Calculated properties

We ran r2SCAN+rVV10 on Mn(OH)2·2H2O [No. 12] and found that its cell volume V (22 atoms) is 156.9 Å³ and its volume per atom is 7.130 Å³.
We ran LDA on AlCl3 [No. 12] and found that its cell volume V is 333.9 Å³ and its number of atoms in the cell is 16.
When Na3GdI3Br3 [No. 146] is calculated with r2SCAN+rVV10, the cell volume V (hexagonal axes, Z = 3) is 1022 Å³.
We ran AM05 on NiAs-type AuSn and found that its cell volume V is 89.78 Å³, its number of formula units Z is 2 and its volume per atom is 22.44 Å³.
We ran PBEsol on NaS2F2 [C2/m] and found that its cell volume V is 163.6 Å³, its number of atoms in the cell is 10 and its volume per atom is 16.36 Å³.
When chalcopyrite AgAlS2 [I-42d] is calculated with PET-OMAD-S (machine-learned potential), the cell volume V (Z = 4) is 331.1 Å³.
When B1 VC is calculated with PBE, the cell volume V is 71.88 Å³ and the number of atoms in the cell is 8.
When Zr2Ta3 [No. 166] is calculated with EAM (force field), the cell volume V (hexagonal axes, 15 atoms) is 297.3 Å³.
When CsSeO3 [P21/m] is calculated with r²SCAN, the cell volume V (20 atoms) is 475.8 Å³.
When ZrNbAlGa3 [No. 160] is calculated with HSE06, the cell volume V (hexagonal axes, 18 atoms) is 292.0 Å³ and the volume per atom is 16.22 Å³.
When CsMnH3 [No. 166] is calculated with r²SCAN, the cell volume V (hexagonal axes, Z = 9) is 705.6 Å³.
We ran EAM (force field) on Ta2WMo2 [No. 69] and found that its cell volume V (Z = 4) is 331.1 Å³ and its volume per atom is 16.56 Å³.
We ran PET-OMAD-S (machine-learned potential) on ordered Ga0.2Sc0.6In0.2N [No. 44] and found that its cell volume V (20 atoms) is 222.5 Å³.
When Sr3YBi3 [P213] is calculated with r2SCAN+rVV10, the cell volume V (Z = 4) is 971.3 Å³.
We ran r2SCAN+rVV10 on Mn2ZrS6 [No. 164] and found that its cell volume V is 177.4 Å³ and its number of formula units Z is 1.
When Bi2ThO3F4 [No. 194] is calculated with r²SCAN, the cell volume V (Z = 2) is 286.0 Å³.
We ran PBEsol on chalcopyrite CuAlTe2 and found that its cell volume V is 430.5 Å³ and its number of atoms in the cell is 16.
We ran r²SCAN on MgPd6BBi [No. 216] and found that its cell volume V is 557.3 Å³ and its number of atoms in the cell is 36.
When Mg3Pt4Ga [No. 123] is calculated with MACE-MPA-0 (machine-learned potential), the cell volume V (8 atoms) is 125.1 Å³ and the volume per atom is 15.63 Å³.
We ran rev-vdW-DF2 on Sc2Te [No. 164] and found that its cell volume V (9 atoms) is 231.0 Å³.
We ran PET-OMat-S (machine-learned potential) on SrCa4Ag5 [P4/mmm] and found that its cell volume V is 266.7 Å³, its number of atoms in the cell is 10 and its volume per atom is 26.67 Å³.
When Zr3TiNb2N [No. 227] is calculated with r²SCAN, the cell volume V (112 atoms) is 1982 Å³ and the volume per atom is 17.70 Å³.
We ran MACE-MPA-0 (machine-learned potential) on Y3Sc3In2N8 [No. 10] and found that its cell volume V (Z = 1) is 208.6 Å³.
When Ti4FeCu3 [No. 123] is calculated with r²SCAN (remark: doubtful), the cell volume V (8 atoms) is 112.8 Å³.
When BaCaYAsO6 [No. 216] is calculated with PBE, the cell volume V is 543.6 Å³ and the number of formula units Z is 4.
We ran HSE06 on Ba2PdLi [No. 160] and found that its cell volume V (hexagonal axes, Z = 3) is 472.4 Å³.
We ran r²SCAN on stishovite (SiO2) [P42/mnm] and found that its cell volume V is 46.75 Å³ and its number of atoms in the cell is 6.
When ordered HgSi0.25Ge0.75 [No. 160] is calculated with LDA, the cell volume V (hexagonal axes) is 592.6 Å³, the number of atoms in the cell is 24 and the volume per atom is 24.69 Å³.
We ran r²SCAN on Na3Er2BiS6 [No. 12] and found that its cell volume V (Z = 2) is 545.0 Å³.
When Cr3Mg4Al4 [Cm] is calculated with PET-OMat-S (machine-learned potential), the cell volume V is 377.8 Å³ and the number of formula units Z is 2.
We ran LDA on LaFI2 [No. 194] and found that its cell volume V (Z = 2) is 232.1 Å³.
We ran vdW-DF2 on BaPtGa3 [No. 107] and found that its cell volume V is 251.9 Å³, its number of formula units Z is 2 and its volume per atom is 25.19 Å³.